r2SCAN gives BaCa2O3 in I4/mmm, tetragonal a magnetic moment of 0.0 μB per atom.
r2SCAN predicts that Li3Y2InF12 in C2/c, monoclinic has a magnetic moment of 0.0 μB per atom.
HSE06 gives Zr2IrCo in R-3m (on the lattice of Ti2IrCo) a magnetic moment of 0.0 μB per atom.
r2SCAN+rVV10 predicts that NaTlTcBr6 in P-31c has a magnetic moment of 0.0 μB per atom.
r2SCAN+SOC gives AlB2-type MnB2 (-0.75% uniaxial deformation along [1-100]) a magnetic moment of 0.0 μB per atom. Experiment gives unstrained MnB2 (AlB2 type, P6/mmm) a saturation moment per atom of 0.0633 μB.
r2SCAN gives RbKAgO(NO3) in P2 a magnetic moment of 0.0 μB per atom.
r2SCAN+rVV10 gives SrNiCu in Imma a magnetic moment of 0.0 μB per atom.
PBEsol+SOC predicts that Co2NiFe3 in C2/m has a magnetic moment of 1.9 μB per atom.